compound, case, functional, mixing energy relative to isostructural Bi₂Se₂Te and Sb₂Se₂Te sheets [meV per atom]
BiSbSe2Te, sheet, DFT-PBE, 0.958